Calculated properties

Task: estimate the DFT-PBEsol result for rhombohedral RbYS$_2$ [R$\bar{3}$m].
Answer: conventional cell volume (hexagonal axes) 316.7 Å³ and number of atoms in the cell 12

Q: What does DFT-PBEsol give for trigonal RbPbTlBr$_6$ [P312]?
A: The conventional cell volume (Z = 1) is 355.3 Å³.

Q: What does MS-B86bl give for Hf3ZrN [Pm-3m]?
A: The conventional cell volume (Z = 1) is 90.69 Å³.

Task: estimate the rSCAN result for trigonal SrGe$_2$Si$_2$ [P$\bar{3}$m1].
Answer: conventional cell volume (Z = 1) 114.8 Å³

Task: estimate the DFT-PBE result for orthorhombic BaO$_2$ [Cmmm] (remark: doubtful: it relaxed to a cell whose proportions differ from the given one's by over 8%).
Answer: conventional cell volume 109.2 Å³ and number of atoms in the cell 6

Q: What does r2SCAN+rVV10 give for orthorhombic SrPbBrCl$_3$ [Pmm2]?
A: The conventional cell volume (Z = 1) is 175.6 Å³ and the volume per atom is 29.26 Å³.

Task: estimate the r2SCAN+rVV10 result for Bi4Ni5S4 [Fmm2].
Answer: conventional cell volume 971.9 Å³ and number of formula units Z 4

Q: What does SevenNet-l3i5 (machine-learned potential) give for orthorhombic Cd$_2$OSe [Pnma]?
A: The conventional cell volume is 343.4 Å³ and the number of atoms in the cell is 16.

Q: What does WC give for monoclinic MgAuAl$_4$ [C2/m]?
A: The conventional cell volume (Z = 2) is 203.6 Å³.

Task: estimate the DFT-PBEsol result for Mn2Fe4CoNi2Pd3 [Pmm2].
Answer: conventional cell volume (Z = 1) 148.6 Å³ and volume per atom 12.38 Å³

Q: What does RPBE give for rock salt EuS?
A: The conventional cell volume (Z = 4) is 210.5 Å³.

Task: estimate the EAM (force field) result for tetragonal FeCoNi$_3$ [I4mm].
Answer: conventional cell volume (10 atoms) 110.8 Å³